{"formula": "Nb2CN", "sg": "P3m1", "case": "(11-20) surface, 4.6 Å film", "xc": "HISS", "electron work function [eV]": 3.86}
{"formula": "URh₂Si₂", "sg": "I4/mmm", "xc": "r2SCAN meta-GGA", "N_6d(EF) of U in states/(eV·U atom)": 0.47, "N_5f(EF) of U in states/(eV·U atom)": 0.87, "N_4d(EF) of Rh in states/(eV·Rh atom)": 0.51, "N_3p(EF) of Si in states/(eV·Si atom)": 0.18}